C2V3 [Cmcm, #63], Ti_{V} defect (4-fold site), 1 in 18 | hybrid DFT (HSE06) | energy of substitution -0.04 eV